Formula  Symmetry  System  Method  Result
orthorhombic RbPdU₂S₄  Cmcm  -  r2SCAN  electric field gradient V_zz at Rb -2.15 ×10²¹ V/m²; electric field gradient asymmetry η at the rubidium nucleus 0.50; Rb NQCC (absolute value) 6.95 MHz; highest-frequency Rb NQR line 3.61 MHz
orthorhombic BaH₂TeO₂F₄  Pmn2₁  -  r2SCAN  formation energy from the elements -2.27 eV per atom
tetragonal W₃Se₂  I4/mmm  -  rVV10  volume 18.6 A^3/atom
trigonal RbZnInCl₆  P3̄1c  -  r2SCAN+rVV10  shortest Zn–Cl bond length 2.46 Å; shortest In–Cl bond length 2.52 Å; shortest Rb–Cl bond length 3.23 Å
ZnIrAsO6  P-31c  at 300 K  r2SCAN  a-axis κ_ph within one 100 nm crystallite 5.6 W/(m K); single-grain lattice thermal conductivity κ_l (b axis, 100 nm grain) 5.6 W/(m K); intragrain lattice thermal conductivity along c for a grain size of 100 nm 2.8 W/(m K)
La3Ru3Zn8  Immm  -  r2SCAN  electronic DOS at the Fermi energy 0.51 per eV per atom
tetragonal CrPt₆Al  P4/mmm  -  r2SCAN  spectral extent of optical hyperbolicity 0.00 eV; interband ε_2 averaged over 800–2500 nm 42
(1 0 0)-oriented monoclinic K₂MoO₂F₄ surface  Cm  -  r2SCAN+rVV10  specific surface energy 0.35 J m⁻²
Ni5GaSe2  I4/mmm  -3% biaxial strain in the (001) plane  rVV10  volume 14.7 A^3/atom
trigonal Ti₃VIr₂  P3̄m1  -  r2SCAN  on-site magnetic moment m_V 1.26 μ_B; on-site magnetic moment m_Ir 0.04 μ_B
(1 0 2)-oriented orthorhombic SrNiC₂ surface  Amm2  2 C termination above Sr, from the bulk band edges  r2SCAN  surface EA 2.56 eV
rhombohedral KLiNb₂O₆  R3  -  MACE-MPA-0+D3(BJ) (machine-learned potential)  maximum phonon frequency at Γ (simulation cell) 880.0 cm-1